Calculated properties

compound; symmetry; functional; remark; result
Ti₃Te; Pm3̄m, no. 221; r²SCAN; The state that began with all its spins parallel has lost its moments, and lies 4.4 meV per spin above this order in r2SCAN, which is far less than parallel spins do in the model. So its spins don't follow the model, and none of these values can be relied on; mean spins with what they induce (Ti) 0.56 μB
Zr₃Mn₂Rh; P4/mmm, no. 123; r²SCAN; -; mean spins with what they induce (Mn) 2.33 μB
FeInIrO₆; P3̄1c, no. 163; r²SCAN; -; "mean spins with what they induce (Fe) 4.69 μB; mean spins with what they induce (Ir) 2.42 μB"
perovskite SmTiO₃; -; r2SCAN+U; -; mean spins with what they induce (Ti) 1 μB
ZnNiF₄; Cmmm, no. 65; r2SCAN+U; -; mean spins with what they induce (Ni) 2 μB
EuTiSiO₅; C2/c, no. 15; r2SCAN+U; -; mean spins with what they induce (Eu) 7 μB
SrEuPBr; R3m, no. 160; r2SCAN+U; -; mean spins with what they induce (Eu) 6.98 μB
YFeNiSi2; I-4m2; r²SCAN; -; mean spins with what they induce (Fe) 1.83 μB
RhOsO₄; Cmmm, no. 65; r²SCAN; The state that began with all its spins parallel has lost its moments, and lies 7.7 meV per spin above this order in r2SCAN, which is far less than parallel spins do in the model. So its spins don't follow the model, and none of these values can be relied on; mean spins with what they induce (Os) 0.31 μB
MnRhO4; I41md; r²SCAN; -; mean spins with what they induce (Mn) 2 μB
EuPdCd; Pnma, no. 62; r2SCAN+U; -; mean spins with what they induce (Eu) 7.16 μB
ScCo₂Ga; P4/mmm, no. 123; r²SCAN; The state that began with all its spins parallel has moments of quite other sizes, and lies 42 meV per spin above this order in r2SCAN, which is far less than in the model. So its spins don't follow the model, and none of these values can be relied on; mean spins with what they induce (Co) 0.76 μB